DFT results

Task: estimate the DFT-r2SCAN result for CaSnO3 (I4/mcm).
Answer: average net Bader charge per Ca atom 1.63 e, average net Bader charge per Sn atom 2.61 e and average net Bader charge per O atom -1.41 e

Task: estimate the DFT-r2SCAN result for BaSO3 (barium sulfite) (P21/m).
Answer: average net Bader charge per Ba atom 1.68 e, average net Bader charge per S atom 2.58 e and average net Bader charge per O atom -1.42 e

Q: What does DFT-r2SCAN give for BaSrPd4 intermetallic (F-43m)?
A: The average net Bader charge per Ba atom is 1.15 e, the average net Bader charge per Sr atom is 1.35 e and the average net Bader charge per Pd atom is -0.62 e.

Q: What does DFT-r2SCAN give for Mg6AuZn2 (P-3m1)?
A: The average net Bader charge per Mg atom is 1.30 e, the average net Bader charge per Au atom is -2.54 e and the average net Bader charge per Zn atom is -2.62 e.